Computed values

r2SCAN gives AlIr4Sc3 in Pmmm, No. 47 a N_3d(EF) of Sc in states/(eV·Sc atom) of 0.031, a N_5d(EF) of Ir in states/(eV·Ir atom) of 0.12 and a N_3p(EF) of Al in states/(eV·Al atom) of 0.044.
r2SCAN predicts that RhNi2W in Pnma, No. 62 has a N_5d(EF) of W in states/(eV·W atom) of 0.64, a N_3d(EF) of Ni in states/(eV·Ni atom) of 0.53 and a N_4d(EF) of Rh in states/(eV·Rh atom) of 0.48.
r2SCAN gives GaZn11Zr in C2/m, No. 12 a N_4d(EF) of Zr in states/(eV·Zr atom) of 1.17, a N_3d(EF) of Zn in states/(eV·Zn atom) of 0.007, a N_4s(EF) of Ga in states/(eV·Ga atom) of 0.040 and a N_4p(EF) of Ga in states/(eV·Ga atom) of 0.20.
r2SCAN gives ScZnIn in P63mc a N_3d(EF) of Sc in states/(eV·Sc atom) of 0.37, a N_3d(EF) of Zn in states/(eV·Zn atom) of 0.006, a N_5s(EF) of In in states/(eV·In atom) of 0.004 and a N_5p(EF) of In in states/(eV·In atom) of 0.097.
r2SCAN gives Nb2Ti3B6 in Cmmm, No. 65 a N_3d(EF) of Ti in states/(eV·Ti atom) of 0.64, a N_4d(EF) of Nb in states/(eV·Nb atom) of 0.53 and a N_2p(EF) of B in states/(eV·B atom) of 0.066.
r2SCAN predicts that Sr3Al3Si2 in Cmcm has a N_4d(EF) of Sr in states/(eV·Sr atom) of 0.44, a N_3p(EF) of Al in states/(eV·Al atom) of 0.30 and a N_3p(EF) of Si in states/(eV·Si atom) of 0.12.
r2SCAN predicts that PtScSi2 in Cmcm, No. 63 has a N_3d(EF) of Sc in states/(eV·Sc atom) of 0.71, a N_5d(EF) of Pt in states/(eV·Pt atom) of 0.16 and a N_3p(EF) of Si in states/(eV·Si atom) of 0.16.
r2SCAN predicts that Au2BaGe2 in I4/mmm, No. 139 has a N_5d(EF) of Ba in states/(eV·Ba atom) of 0.49, a N_5d(EF) of Au in states/(eV·Au atom) of 0.13, a N_4s(EF) of Ge in states/(eV·Ge atom) of 0.081 and a N_4p(EF) of Ge in states/(eV·Ge atom) of 0.54.
r2SCAN+rVV10 predicts that La6Sb2Te3S in C2/m, No. 12 has a N_5d(EF) of La in states/(eV·La atom) of 0.53, a N_4f(EF) of La in states/(eV·La atom) of 0.11, a N_5s(EF) of Sb in states/(eV·Sb atom) of 0.002, a N_5p(EF) of Sb in states/(eV·Sb atom) of 0.056, a N_5s(EF) of Te in states/(eV·Te atom) of 0.002 and a N_5p(EF) of Te in states/(eV·Te atom) of 0.053.
r2SCAN gives Sc8GaC4 in I4/m a N_3d(EF) of Sc in states/(eV·Sc atom) of 0.78, a N_4s(EF) of Ga in states/(eV·Ga atom) of 0.027, a N_4p(EF) of Ga in states/(eV·Ga atom) of 0.23 and a N_2p(EF) of C in states/(eV·C atom) of 0.060.
r2SCAN gives RhNi4Y in Cmmm, No. 65 a N_4d(EF) of Y in states/(eV·Y atom) of 0.26, a N_3d(EF) of Ni in states/(eV·Ni atom) of 0.82 and a N_4d(EF) of Rh in states/(eV·Rh atom) of 0.96.
r2SCAN gives PdNiV2 in P4/mmm, No. 123 a N_3d(EF) of V in states/(eV·V atom) of 1.12, a N_3d(EF) of Ni in states/(eV·Ni atom) of 0.87 and a N_4d(EF) of Pd in states/(eV·Pd atom) of 0.34.
r2SCAN predicts that Ir3Mg3Gd2La in Amm2, No. 38 has a N_5d(EF) of La in states/(eV·La atom) of 0.71, a N_4f(EF) of La in states/(eV·La atom) of 0.072, a N_5d(EF) of Gd in states/(eV·Gd atom) of 0.60, a N_4f(EF) of Gd in states/(eV·Gd atom) of 0.028 and a N_5d(EF) of Ir in states/(eV·Ir atom) of 0.26.
r2SCAN predicts that Au2Sc in I4/mmm, No. 139 has a N_3d(EF) of Sc in states/(eV·Sc atom) of 0.48 and a N_5d(EF) of Au in states/(eV·Au atom) of 0.028.
r2SCAN predicts that Pd4ZrCa3 in P4/mmm, No. 123 has a N_3d(EF) of Ca in states/(eV·Ca atom) of 0.27, a N_4d(EF) of Zr in states/(eV·Zr atom) of 1.02 and a N_4d(EF) of Pd in states/(eV·Pd atom) of 0.15.
r2SCAN predicts that AuCuCaP in P4/nmm, No. 129 has a N_3d(EF) of Ca in states/(eV·Ca atom) of 0.19, a N_3d(EF) of Cu in states/(eV·Cu atom) of 0.26, a N_5d(EF) of Au in states/(eV·Au atom) of 0.053 and a N_3p(EF) of P in states/(eV·P atom) of 0.60.